Simulation summary

r2SCAN shifted to the HSE06 gap run on Na3Ca2RhO6 (C2/m) finished: b-axis refractive index at 589 nm = 0.45, real part of the refractive index at 589 nm with the electric field 6° off the a axis = 1.54, refractive index at 589 nm nearly normal to the ab plane = 2.42
r2SCAN+rVV10 run on CrZn3P4 (Pc) finished: mean atomic volume = 16.9 Å^3/atom
PBE0 run on hexagonal La2O3, O–Si complex (O(i)–Si(La)) (remark: the host may rearrange around Si_La–O_i(-3)) finished: association energy for (Si(La)-O(i))³⁻ from Si(La)⁻ + O(i)²⁻ (positive means attraction) = 0.56 eV
r²SCAN run on Sr2Zn3F10 (C2/m) finished: formation energy per atom = -3.21 eV per atom
HSE06 run on Hf2SiN (P6_3/mmc) finished: lowest optical-branch frequency at the BZ center (negative for an imaginary mode) = 69.89 cm^-1
r²SCAN run on cubic Laves phase ZrCo2 finished: electronic DOS at the Fermi energy = 0.63 per eV per atom
RPA@r2SCAN run on ZrPtS3Se (Pm) finished: formation energy per atom = -1.03 eV per atom
r²SCAN run on Nb5Ru6Sn (Immm) finished: DOS at the Fermi level (SOC included) = 0.84 per eV per atom
HSE06 run on Cs4CdP2 (R-3m) finished: theoretical E_gap = 1.39 eV
r²SCAN run on CuPdTeO6 (C2/c) finished: net magnetization = 0.00 Bohr magnetons per atom
r²SCAN run on 3R-CuInO2 finished: electron eff. mass (ab plane) = 0.48 m₀, electron m* (∥ c) = 0.58 m₀
rVV10 run on Mo5S6Se4 (Cm), sheet, 2 layers finished: cleaving energy = 0.48 J/m²
HSE06 run on amorphous Si53Mg47 oxide (remark: a learned potential made the glass) finished: theoretical band gap including tail states = 5.421 eV
r²SCAN run on Ba2SrAu2 (P4/mbm) (remark: metallic, and in good metals electrons carry most of the heat) finished: B/G ratio = 2.46, longitudinal elastic wave velocity (v_l) = 2.46 km/s, speed of sound (transverse waves) = 1.26 km/s, Debye sound velocity v_D = 1.41 km/s, Debye temperature T_D = 127 K, theoretical minimum κ_L = 0.25 W/m-K
r²SCAN run on NaMnP (P4/nmm) finished: Bader volume averaged over Na sites = 9.8 Å^3, Bader volume averaged over Mn sites = 13.1 Å^3, Bader volume averaged over P sites = 33.2 Å^3
r2SCAN+U+rVV10 run on K4Ti4OBr12 (C2/m) finished: net magnetization = 0.00 Bohr magnetons per atom